Simulation summary

r2SCAN+rVV10 run on rhombohedral ordered MgTe0.25Se0.75 [R-3m] finished: calculated direct band gap = 1.93 eV
HSE06 hybrid DFT run on monoclinic CdSbO2Cl [P21/m] finished: calculated direct band gap = 3.59 eV, calculated band-gap energy (incl. SOC) = 3.48 eV, calculated direct gap Eg,dir with spin-orbit coupling included = 3.59 eV
r2SCAN meta-GGA run on SrCrO4 [P21/c] finished: calculated direct band gap = 3.15 eV
HSE06 hybrid DFT run on ReH6Cl12 [P-1] finished: calculated direct band gap = 1.09 eV